Simulation summary

crystal  symmetry  theory  remark  result
NiInGaF6  P312  r2SCAN+U and HSE06  signs depend on the cell's orientation  d14 coefficient -3.1 pC/N; d22 coefficient 0.2 pC/N
ordered W0.5Mo0.5Se0.5S1.5  P3m1  r2SCAN+rVV10 and r2SCAN  signs depend on the cell's orientation  d15 coefficient -0.1 pC/N; d22 coefficient 0.0 pC/N; d31 coefficient 0.0 pC/N; d33 coefficient -0.1 pC/N
SrLaGa3O7  Cmm2  DFT-r2SCAN  signs depend on the cell's orientation  d15 coefficient -12.8 pC/N; d24 coefficient 7.4 pC/N; d31 coefficient -0.5 pC/N; d32 coefficient 1.0 pC/N; d33 coefficient 0.8 pC/N
ordered Mg0.5Cd0.5Te0.25Se0.75  C2  r2SCAN+rVV10 and r2SCAN  signs depend on the cell's orientation  d34 coefficient -8.1 pC/N; d36 coefficient -5.4 pC/N
Cs4Au6S5  P31m  r2SCAN+rVV10 and r2SCAN  signs depend on the cell's orientation  d11 coefficient -3.3 pC/N; d15 coefficient 0.3 pC/N; d31 coefficient -1.1 pC/N; d33 coefficient -2.2 pC/N
Lu3Y5O12  P1  DFT-r2SCAN  signs depend on the cell's orientation  d31 coefficient 0.0 pC/N; d32 coefficient 0.0 pC/N; d33 coefficient -0.1 pC/N; d34 coefficient 0.1 pC/N; d35 coefficient 0.1 pC/N; d36 coefficient -0.1 pC/N
SrMg2Ga2N4  Cm  DFT-r2SCAN  signs depend on the cell's orientation  d11 coefficient -4.0 pC/N; d12 coefficient 0.7 pC/N; d13 coefficient 2.0 pC/N; d15 coefficient -1.7 pC/N; d24 coefficient -0.2 pC/N; d26 coefficient -2.4 pC/N
Ba2BiO4  C2  DFT-r2SCAN  signs depend on the cell's orientation  d34 coefficient 0.6 pC/N; d36 coefficient -1.9 pC/N
K6InTe4Cl  P6_3mc  r2SCAN+rVV10 and r2SCAN  signs depend on the cell's orientation  d15 coefficient -6.5 pC/N; d31 coefficient 6.6 pC/N; d33 coefficient -27.7 pC/N
Sr4BiSbO  I4mm  r2SCAN+rVV10 and r2SCAN  signs depend on the cell's orientation  d15 coefficient 0.4 pC/N; d31 coefficient -5.6 pC/N; d33 coefficient 24.1 pC/N
Ba6Nb2O11  P1  DFT-r2SCAN  signs depend on the cell's orientation  d11 coefficient 2.2 pC/N; d12 coefficient -1.7 pC/N; d13 coefficient -0.3 pC/N; d14 coefficient -0.1 pC/N; d15 coefficient 0.9 pC/N; d16 coefficient 2.7 pC/N
AgCd2AlO4  I-42m  DFT-r2SCAN  signs depend on the cell's orientation  d14 coefficient -25.8 pC/N; d36 coefficient -18.7 pC/N
Ca4OCl6  P63mc  DFT-r2SCAN  signs depend on the cell's orientation  d15 coefficient 3.2 pC/N; d31 coefficient 1.0 pC/N; d33 coefficient -2.5 pC/N
Ba3Fe2Ge4O14  C2  r2SCAN+U and HSE06  signs depend on the cell's orientation  d14 coefficient -1.7 pC/N; d16 coefficient -7.7 pC/N; d21 coefficient -12.8 pC/N; d22 coefficient 28.9 pC/N; d23 coefficient -9.8 pC/N; d25 coefficient 22.3 pC/N
Al9CrO12(BO3)2  P1  r2SCAN+U and HSE06  signs depend on the cell's orientation  d31 coefficient 0.2 pC/N; d32 coefficient 0.1 pC/N; d33 coefficient -0.3 pC/N; d34 coefficient 1.2 pC/N; d35 coefficient 0.4 pC/N; d36 coefficient 0.0 pC/N
RbOH·H2O  Cmc2_1  DFT-r2SCAN  signs depend on the cell's orientation  d15 coefficient -6.6 pC/N; d24 coefficient -4.7 pC/N; d31 coefficient 4.6 pC/N; d32 coefficient -0.3 pC/N; d33 coefficient -4.5 pC/N
BaVS3  Cc  r2SCAN and HSE06  signs depend on the cell's orientation  d31 coefficient 3.0 pC/N; d32 coefficient 1.6 pC/N; d33 coefficient -4.2 pC/N; d35 coefficient 5.0 pC/N
NiAsO3  P1  r2SCAN+U and HSE06  signs depend on the cell's orientation  d31 coefficient 4.4 pC/N; d32 coefficient -2.6 pC/N; d33 coefficient -4.1 pC/N; d34 coefficient -7.7 pC/N; d35 coefficient 1.9 pC/N; d36 coefficient 3.5 pC/N
CaLa2B10O19 (lanthanum calcium borate)  C2  DFT-r2SCAN  signs depend on the cell's orientation  d34 coefficient -7.1 pC/N; d36 coefficient 1.4 pC/N
SrGeOSe2  P2_12_12_1  DFT-r2SCAN  signs depend on the cell's orientation  d14 coefficient -8.2 pC/N; d25 coefficient 0.3 pC/N; d36 coefficient -11.2 pC/N
Na2BaSi2O6  P2_1  DFT-r2SCAN  signs depend on the cell's orientation  d34 coefficient 0.8 pC/N; d36 coefficient 1.7 pC/N
CdGaAsS  R3m  DFT-r2SCAN  signs depend on the cell's orientation  d15 coefficient 1.5 pC/N; d22 coefficient -0.1 pC/N; d31 coefficient 0.7 pC/N; d33 coefficient -1.4 pC/N
Ca7CuPt2O12  C2  r2SCAN and HSE06  signs depend on the cell's orientation  d14 coefficient -1.2 pC/N; d16 coefficient -3.3 pC/N; d21 coefficient 0.9 pC/N; d22 coefficient -3.1 pC/N; d23 coefficient -0.3 pC/N; d25 coefficient -2.4 pC/N
15R-silicon carbide  -  DFT-r2SCAN  signs depend on the cell's orientation  d15 coefficient 0.1 pC/N; d22 coefficient 0.0 pC/N; d31 coefficient 0.0 pC/N; d33 coefficient 0.1 pC/N
Nb3O5  Cc  PBEsol+U  signs depend on the cell's orientation  d11 coefficient -0.5 pC/N; d12 coefficient -0.2 pC/N; d13 coefficient 1.6 pC/N; d15 coefficient 6.3 pC/N; d24 coefficient 12.8 pC/N; d26 coefficient 2.2 pC/N
ordered CdSnAs0.5P1.5  C2  r2SCAN+rVV10 and r2SCAN  signs depend on the cell's orientation  d14 coefficient 0.3 pC/N; d16 coefficient 1.2 pC/N; d21 coefficient 0.8 pC/N; d22 coefficient 0.6 pC/N; d23 coefficient -1.6 pC/N; d25 coefficient -1.0 pC/N
In2SnSe5  P1  r2SCAN+rVV10 and r2SCAN  signs depend on the cell's orientation  d21 coefficient -0.5 pC/N; d22 coefficient -2.5 pC/N; d23 coefficient 5.5 pC/N; d24 coefficient -1.0 pC/N; d25 coefficient -12.1 pC/N; d26 coefficient -7.2 pC/N